Calculated properties

Compound	Space group	Case	Theory	Remark	Result
CsSnF3	Pnma	-	HISS+SOC	doubtful: this method may have relaxed the cell to another structure than the given one	calculated E_g (direct) 5.014 eV
Sc5Si3(0001)/LaSn3(111)	-	-	r2SCAN+rVV10	-	ideal work of separation 1.81 J m⁻²; minimum distance across the interface d_min 2.76 Å; contact potential difference -1.22 eV
beta-Nb2N (10-11)	-	-	DFT-PBEsol	-	specific surface energy 2.95 J m⁻²
Ba8 Pt3 Rh1	R-3m	-	r2SCAN+rVV10	-	barium 5d density of states at the Fermi energy per eV per barium atom 0.45; rhodium 4d density of states at the Fermi energy per eV per rhodium atom 0.084; platinum 5d density of states at the Fermi energy per eV per platinum atom 0.033
Na4Ni3Sb2O10	C2/m	-	r2SCAN+U	-	Curie–Weiss temperature 13 K
Ag2 Ba6 Pt1 Rh1	P2_1/c	-	DFT-r2SCAN	-	Ag 4d orbital occupancy per atom 9.9; occupied Ag 4d band centre relative to E_F -4.80 eV
LiBr·H2O	Cmcm	n-type conduction	r2SCAN+SOC	-	Seebeck coefficient α for a doping density of 1e+18/cm³ at 600 K -465 μV K⁻¹; Seebeck coefficient α for a doping density of 1e+19/cm³ at 600 K -271 μV K⁻¹; Seebeck coefficient α for a doping density of 1e+20/cm³ at 600 K -105 μV K⁻¹
stannite-type CuZn2GaS4	-	at a temperature of 600 K	DFT-r2SCAN	-	phonon frequency below which 50% of the heat is carried for a grain size of 100 nm 56 cm^-1; phonon frequency below which 90% of the heat is carried for a grain size of 100 nm 127 cm^-1
Ge1 Mn3 O6	R3	-	DFT-HSE06	-	largest absolute integrated magnetization in any Mn atomic sphere 4.14 μ_B
Ca2ZrSnP3N	Pm	-	GAM	-	density of states within about 0.4 eV of the Fermi energy 0.117 states/eV per atom; enthalpy of mixing ΔH_mix from the P2/m end members Ca2ZrSnN4 and Ca2ZrSnP4 26.78 meV/atom
USbS4	C2/m	-	r2SCAN+rVV10	-	conduction-band effective mass 8.60 m₀
Bi1 Cl8 Co2 Rb1	R-3	-	r2SCAN+U+rVV10	-	size of the Bi NMR quadrupolar coupling C_Q 13.3 MHz; position of the highest-frequency peak in the bismuth NQR spectrum 2.22 MHz; principal EFG component V_zz at the Co site 1.16 ×10²¹ V/m²; asymmetry parameter η of the Co EFG tensor 0.00; size of the Co NMR quadrupolar coupling C_Q 11.8 MHz; position of the highest-frequency peak in the cobalt NQR spectrum 2.53 MHz
Cd2 Eu1 Sn2 Yb1	P3m1	-	DFT-r2SCAN	-	ΔE_f -0.61 eV/atom
Co1 Mn1 O8 P2	P1	-	r2SCAN+U	-	V/N 11.7 Å³ per atom
C4 Mg1 Sc3	Immm	spin-orbit: if heavy	isotropic Eliashberg theory in r2SCAN	-	superconducting T_c within the isotropic approximation to Eliashberg theory 0.1 K
Np1 O5 Tl4	I4/m	-	Boltzmann equation in r2SCAN+rVV10	-	relative coherence contribution to the lattice thermal conductivity at 300 K (BTE, r2SCAN) 19.57 %; mean phonon Γ/ω at 300 K (r2SCAN BTE) 7.31 %
B4 Ni1 O10 Y2	P2_1/c	-	r2SCAN+U	-	average frequency weighted by the Y partial VDOS 200 cm^-1; average frequency weighted by the Ni partial VDOS 242 cm^-1; average frequency weighted by the B partial VDOS 819 cm^-1; average frequency weighted by the O partial VDOS 556 cm^-1
Sc3RhIn3Sn2	P-62m	-	DFT-r2SCAN	-	DOS at E_F 0.33 per eV per atom
Br4 In1 O1 Ta1	C2	2D slab, 4-layer-thick film	rVV10	-	cleaving energy 0.32 J m⁻²
Ag1 Br3 H1	P-1	-	r2SCAN+rVV10	-	shortest H–Br bond length 1.46 Å; shortest Ag–Br bond length 2.75 Å
Ba4 Bi1 Li1 Te3	Pnma	-	r2SCAN+rVV10	-	total magnetic moment per atom 0.00 μ_B/atom
Cu1 Ir2 Ta1	I4/mmm	under biaxial strain of +1.6% in the (001) plane, other dimensions fixed	DFT-PBEsol	-	lowest optical phonon frequency at Γ (imaginary shown as negative) 126.3 cm^-1
Cu1 Sn4 (100)	P4/nbm	slab thickness = 12.6 Å	DFT-HSE06	-	calculated energy band gap 0.00 eV
AgCd2GaS4	Pmn21	-	Boltzmann equation in r2SCAN	-	relative coherence contribution to the lattice thermal conductivity at 300 K (BTE, r2SCAN) 5.36 %; ratio of κ_L in the most conductive direction to that in the least conductive at 300 K (Boltzmann transport, r²SCAN) 1.12; r2SCAN BTE phonon thermal conductivity κ_ph in the direction of poorest heat conduction at 300 K 1.81 W/m·K; mean phonon Γ/ω at 300 K (r2SCAN BTE) 2.21 %; isotropic average of the lattice thermal conductivity tensor at 300 K (Boltzmann transport, r2SCAN meta-GGA) 1.93 W/m·K